Computed values

Within PBE, NbTi2Zr [Pmmn] is found to have a formation energy of 0.07 eV atom⁻¹.

Within r2SCAN, IrSSb [Pca2_1] is found to have a formation energy of -0.58 eV atom⁻¹.

GaSnGeP [R3m] was studied in HSE06, where its formation energy equals -0.12 eV atom⁻¹.

As2K4Zn [R-3m] was studied in PBE, where its formation energy equals -0.46 eV atom⁻¹.

Within r2SCAN, K2PbP4O12 [I-4] is found to have a formation energy of -2.34 eV atom⁻¹.

Within r2SCAN, CsGaI2O [Pbcm] is found to have a formation energy of -1.47 eV atom⁻¹.

Within r2SCAN, L21 CuNi2Sn is found to have a formation energy of -0.10 eV atom⁻¹.

Pt2Sn2Y [P-3m1] was studied in r2SCAN, where its formation energy equals -0.84 eV atom⁻¹.